When melt-quenched amorphous hafnium silicon oxynitride (Si/(Hf+Si) = 0.38, N/(N+O) = 0.11) is calculated with r²SCAN+rVV10 (remark: a learned potential made the glass), the density is 6.79 g/cm³.
When Zn2Au2O3 in P2_1/c, monoclinic is calculated with r²SCAN, the density is 10.14 g/cm³, the E_compound − E_competing phases is 47 meV/atom and the DOS at EF is 0.10 per eV per atom.
We ran r²SCAN on LaPt2Al in R-3m, rhombohedral and found that its density is 11.04 g/cm³, its average nearest-neighbor distance is 2.723 Å, its a is 4.318 Å, its cell length c is 15.54 Å and its mean Pt-site bond distance (CN = 10) is 2.892 Å.
We ran r²SCAN on a-Co0.78Fe0.06P0.16 (remark: a learned potential made the glass) and found that its density is 8.19 g/cm³.
When Ag2Zn in I4/mmm, tetragonal (spin-restricted) is calculated with r²SCAN, the density is 9.68 g/cm³, the E_coh per atom is 2.43 eV per atom and the DOS at EF is 0.254 per eV per atom.
We ran r²SCAN on Ti3MoC3 in Cmcm and found that its density is 5.81 g/cm³, its E_compound − E_competing phases is 81 meV/atom, its E_coh per atom is 6.83 eV per atom and its DOS at EF is 0.28 per eV per atom.
When LaAgMgSe3 in Pc, monoclinic is calculated with r²SCAN, the density is 5.54 g/cm³, the E_compound − E_competing phases is 38 meV/atom, the E_coh per atom is 4.16 eV per atom and the DOS at EF is 0.04 per eV per atom.
We ran r²SCAN+U+rVV10 on Bi2VO4 in C2/c, monoclinic and found that its density is 7.48 g/cm³, its E_compound − E_competing phases is 82 meV/atom and its DOS at EF is 0.04 per eV per atom.
We ran r²SCAN on Zr7Sn2C6 in P-3m1, trigonal and found that its density is 6.90 g/cm³, its E_compound − E_competing phases is 41 meV/atom, its E_coh per atom is 7.01 eV per atom and its DOS at EF is 0.23 per eV per atom.
We ran r²SCAN on CsK3Pb4O6 in R3 and found that its density is 6.002 g/cm³, its average nearest-neighbor distance is 2.384 Å, its a is 12.26 Å, its cell length c is 7.496 Å, its average distance from K to its 6 nearest neighbors is 2.922 Å and its average distance from Cs to its 6 nearest neighbors is 3.087 Å.
We ran PBEsol on Ca5Ga2HI in I4/mcm, tetragonal and found that its density is 3.36 g/cm³ and its DOS at EF is 0.18 per eV per atom.
We ran r²SCAN on TmRh3C in Pm-3m, cubic and found that its density is 11.61 g/cm³, its E_compound − E_competing phases is 30 meV/atom and its DOS at EF is 0.08 per eV per atom.